Computed values

P-43m Cu3TaSe4(110)/Cmcm InBr(110) junction; r²SCAN+rVV10; minimum distance across the interface d_min: 2.39 Å
Fm-3m Ag(110)/P-1 HfZrO4(101) [baddeleyite (-101)] junction; r²SCAN+rVV10; minimum distance across the interface d_min: 2.27 Å; potential step due to the interface dipole: 0.40 eV
Pm-3m Ti3AlC(100)/Pnma SrCaSi(001) junction; r²SCAN+rVV10; minimum distance across the interface d_min: 2.48 Å; potential step due to the interface dipole: 2.18 eV
Pnma NiGe(001)/R-3m NaInS2(10-14) junction; r²SCAN+rVV10; minimum distance across the interface d_min: 2.37 Å; potential step due to the interface dipole: 0.822 eV
Pnnm Ti2Se(010)/I4/mmm Ba2ZnN2(101) junction; r²SCAN+rVV10; minimum distance across the interface d_min: 1.83 Å; potential step due to the interface dipole: 2.99 eV
P4/mmm NbIr(100)/P63/mmc MoTe2(0001) junction; r²SCAN+rVV10; minimum distance across the interface d_min: 2.55 Å; potential step due to the interface dipole: 0.356 eV
R-3m BaTiF6(01-12)/Pn-3m Ag2O(100) junction; r²SCAN+rVV10; minimum distance across the interface d_min: 2.51 Å; potential step due to the interface dipole: 0.10 eV
Pm-3m ThTe(111)/P-3m1 BaMg2Sb2(0001) junction; r²SCAN+rVV10; minimum distance across the interface d_min: 3.12 Å; potential step due to the interface dipole: -0.276 eV
P6222 NbSi2(0001)/P63/mmc BN(0001) junction; r²SCAN+rVV10; minimum distance across the interface d_min: 2.97 Å; potential step due to the interface dipole: 0.55 eV
Immm Nb3B4(101)/P-3m1 La2O2Se(0001) junction; r²SCAN+rVV10; minimum distance across the interface d_min: 1.98 Å; potential step due to the interface dipole: 1.32 eV
P-4m2 InGaP2(001) [zincblende (100)]/F-43m GaAs(100) junction, fit 2; r²SCAN+rVV10; closest atomic contact across the interface: 2.38 Å
P-31c Ti6O(0001) on Fm-3m Li3Sb(111); r²SCAN+rVV10; minimum distance across the interface d_min: 2.64 Å; potential step due to the interface dipole: 2.04 eV
I-43d Sc4C3(100) on P21 HfZrO4(001) [ferroelectric hafnia (100)]; r²SCAN+rVV10; minimum distance across the interface d_min: 2.02 Å
I4/mcm Ta2B(101)/Pnma YScO3(001) junction; r²SCAN+rVV10; minimum distance across the interface d_min: 1.97 Å; potential step due to the interface dipole: 0.905 eV
P63/mmc Hf3Al3C5(0001)/F-43m ZnSe(110) junction; r²SCAN+rVV10; minimum distance across the interface d_min: 2.37 Å; potential step due to the interface dipole: -1.47 eV
I41md TaP(001)/P21/m Ta2Se3(10-1) junction; r²SCAN+rVV10; minimum distance across the interface d_min: 2.52 Å
Pnma NiGe(101)/Ibam Ba2ZnBi2(110) junction; r²SCAN+rVV10; minimum distance across the interface d_min: 2.82 Å; potential step due to the interface dipole: 2.48 eV
Pm-3m YPd3(110)/Fd-3m ZnAl2O4(110) junction; r²SCAN+rVV10; minimum distance across the interface d_min: 2.16 Å
Fd-3m MgAl2O4(100)/Pm-3m SrTiO3(110) junction, fit 3; r²SCAN+rVV10; minimum distance across the interface d_min: 1.75 Å
P-6m2 MoP(10-11)/F-43m NbFeSb(110) junction; r²SCAN+rVV10; minimum distance across the interface d_min: 2.27 Å; potential step due to the interface dipole: 0.34 eV
Fm-3m Cu(111) on I-42m Zr3GeO8(103), fit 2; r²SCAN+rVV10; minimum distance across the interface d_min: 2.05 Å; potential step due to the interface dipole: -0.522 eV
P63/mcm Ti5Si3(10-10)/R-3m RbHoS2(10-14) junction; r²SCAN+rVV10; minimum distance across the interface d_min: 2.42 Å; potential step due to the interface dipole: 1.73 eV
P63/mmc PtSn(10-11)/Ibam Ba2ZnAs2(010) junction; r²SCAN+rVV10; minimum distance across the interface d_min: 2.52 Å; potential step due to the interface dipole: 2.73 eV
P63/mmc Hf3Al3C5(0001)/P42/mnm MnF2(101) junction; r²SCAN+rVV10; minimum distance across the interface d_min: 1.77 Å; potential step due to the interface dipole: -0.660 eV
P63/mmc Ti3Al(10-10)/P212121 BaGeO3(001) junction; r²SCAN+rVV10; minimum distance across the interface d_min: 2.03 Å; potential step due to the interface dipole: 2.52 eV
Pnma PtSi(101) on P212121 GeF2(011); r²SCAN+rVV10; minimum distance across the interface d_min: 1.71 Å; potential step due to the interface dipole: 0.148 eV
I4/mmm TaNi2(001)/F-43m CdSe(100) junction; r²SCAN+rVV10; minimum distance across the interface d_min: 2.47 Å; potential step due to the interface dipole: -1.10 eV
Pbam Ti9Se2(010)/P-3m1 La2O3(0001) junction; r²SCAN+rVV10; minimum distance across the interface d_min: 1.96 Å; potential step due to the interface dipole: 1.79 eV
Fm-3m Au(110)/Fd-3m ZnGa2O4(110) junction, fit 3; r²SCAN+rVV10; minimum distance across the interface d_min: 2.13 Å; potential step due to the interface dipole: -0.570 eV
P-43m Cu3VSe4(100)/I-4 Cu2ZnSnS4(001) junction; r²SCAN+rVV10; minimum distance across the interface d_min: 2.26 Å
P63/mmc Ti3Al(20-21) on P-4m2 HgCdTe2(100) [zincblende (110)]; r²SCAN+rVV10; minimum distance across the interface d_min: 2.70 Å; potential step due to the interface dipole: -0.104 eV
Fm-3m Au(100)/Fm-3m BaSe(100) junction; r²SCAN+rVV10; minimum distance across the interface d_min: 2.73 Å; potential step due to the interface dipole: 2.11 eV